1. Hf3Ti7Ga3Sb3 in P-62m: r²SCAN cell volume V (Z = 1) 293.8 Å³
2. CuNV₃ in Pm3̄m, #221: r²SCAN unit-cell volume (Z = 1) 58.11 Å³
3. NbCr3C4 in Pm-3m: PBEsol unit cell volume (Z = 1) 73.24 Å³, volume per atom 9.155 Å³
4. HfN₂Ta in P6̄m2, #187: LDA unit cell volume (4 atoms) 42.56 Å³, volume per atom 10.64 Å³
5. AlTaO₄ (aluminium tantalate) in Cmc2₁, #36: MACE-MPA-0 (machine-learned potential) unit cell volume (Z = 4) 293.9 Å³
6. PtSiTi in Pnma, #62: WC conventional cell volume (12 atoms) 175.9 Å³, volume per atom 14.65 Å³
7. Ag3BiO6 in Cmmm: BEEF-vdW unit cell volume 286.6 Å³, number of formula units Z 2
8. akimotoite (magnesium metasilicate): PBEsol cell volume (hexagonal axes) 265.2 Å³, number of atoms in the cell 30
9. Br₄GeMg₄ in P4̄3m, #215: PBE+D3(BJ) unit-cell volume 262.5 Å³, number of atoms in the cell 9
10. Ba₂LaO₆Sb in Fm3̄m, #225: r²SCAN unit cell volume (40 atoms) 649.9 Å³
11. Cs2SnF6 in Fm-3m: LDA volume of the unit cell 677.9 Å³, number of atoms in the cell 36
12. Cu₅PtSn₆ in C2/m, #12: PBEsol cell volume (24 atoms) 446.3 Å³, volume per atom 18.59 Å³
13. CoCuNi₂Pd₄ in P4mm, #99: HSE06 (remark: doubtful: the cell isn't fully relaxed) conventional cell volume 110.2 Å³, number of formula units Z 1, volume per atom 13.77 Å³
14. Ti4MoC2N3 in R3m: r²SCAN unit-cell volume (hexagonal axes) 295.9 Å³, number of atoms in the cell 30, volume per atom 9.863 Å³
15. AgAl₃Cu₂ in P4/mmm, #123: PBEsol volume of the conventional unit cell 84.72 Å³, number of formula units Z 1
16. GeNa₂SnTe₄ in Fmm2, #42: MACE-MPA-0 (machine-learned potential) volume of the unit cell 1246 Å³, number of formula units Z 4